Computed values

DFT (PBEsol) gives ZnSnCl6 (R-3) a conventional cell volume (hexagonal axes, Z = 3) of 544.7 Å³.